compound  space group  functional  result
ordered Si0.5Ge0.4Sn0.1  Imm2, No. 44  GGA-PBEsol  conventional cell volume (20 atoms) 446.7 Å³
Li2Ge5  P4/mbm  PET-OMAD-S (machine-learned potential)  conventional cell volume 228.6 Å³; number of atoms in the cell 14; volume per atom 16.33 Å³
HfTaAu  P4/nmm  HSE12  conventional cell volume 113.9 Å³; number of formula units Z 2; volume per atom 18.98 Å³
Hf2Zr4TiNbO16  Imm2, No. 44  GGA-PBEsol  conventional cell volume 586.6 Å³; number of atoms in the cell 48
VMnB  P-62m, No. 189  r²SCAN  conventional cell volume 84.78 Å³; number of formula units Z 3
HfZr3Se8  P-3m1, No. 164  LDA  conventional cell volume 281.2 Å³; number of formula units Z 1; volume per atom 23.43 Å³
RbOH  Cmcm, No. 63  r²SCAN  conventional cell volume (12 atoms) 199.4 Å³
FeCoP  Pnma, No. 62  r²SCAN  conventional cell volume (Z = 4) 129.1 Å³